Compound, Space group, Method, Remark, Result
Cs6O2Te, P31m, r2SCAN+rVV10, -, net moment 0.00 μB/formula unit
FeCo2Ni2Al3, Pn-3m, r2SCAN meta-GGA, -, magnetic moment 6.93 μB/formula unit
Heusler TiCo2Sn, Fm-3m, GGA-PBEsol, -, net moment 1.99 μB/formula unit
RbHgI3, P4/mmm, r2SCAN+rVV10, -, magnetic moment 0.00 μB per formula unit
CsCl-type GdRh, -, HSE06 hybrid DFT, -, total magnetic moment 6.89 μB/formula unit
BaCoSnTe4, I-4, MS2, another spin order may be lower, magnetic moment per formula unit 3.00 μB
LiBaAs, P-6m2, r2SCAN meta-GGA, -, total magnetization 0.00 μB per formula unit
FeVO2(OH)2, Pm, r2SCAN+U, -, total spin moment 3.00 μB per formula unit
LiCaSb, F-43m, r2SCAN+rVV10, -, total spin moment per formula unit 0.00 μB
MoReTe4, P-6m2, r2SCAN meta-GGA, another spin order may be lower, total magnetic moment 1.00 μB per formula unit
HfCo2, P63/mmc, r2SCAN meta-GGA, -, magnetic moment 2.27 μB/formula unit
HgICl, Pmc21, r2SCAN+rVV10, -, net magnetic moment 0.00 μB/formula unit
NiCr2S2Cl4, P-1, r2SCAN meta-GGA, the magnetic order is undecided, total spin moment per formula unit 4.00 μB
Cs2Ca6Au2PbSb3, P4mm, r2SCAN+rVV10, the magnetic order is undecided, magnetic moment per formula unit 0.80 μB
Rb4BiIn(IO3)10, C2, r2SCANh, -, total magnetization 0.00 μB per formula unit
SmAu4Tl2, I4/mmm, r2SCAN meta-GGA, 4f moments left out, net magnetic moment 0.00 μB per formula unit